DFT results

Sc₃Rh₅B₂(110) surface [#127], top layer a half layer of Sc, then ScRh₂ by r²SCAN -> outer atoms move out from slab middle (Sc) -0.06 Å
MgRhCuAu [#47] by r²SCAN -> mean Bader charge (Mg) 1.62 e, mean Bader charge (Rh) -0.73 e, mean Bader charge (Cu) 0.04 e, mean Bader charge (Au) -0.93 e
La₃Co₂B₂N₃ [#139] by r²SCAN -> electrons per atom (filled shells, B 2p) 2.2, band centre from the Fermi level (filled shells, B 2p) -3.84 eV, electrons per atom (filled shells, N 2p) 3.9, band centre from the Fermi level (filled shells, N 2p) -2.91 eV
TiGaGe [#63] by r²SCAN -> logarithmic mean energy of the phonons that couple in r2SCAN 19.2 meV, London penetration depth without defects in r2SCAN 51 nm, coherence length without defects in r2SCAN 1131 nm, product of λ and the phonons' mean square energy 209.8 meV²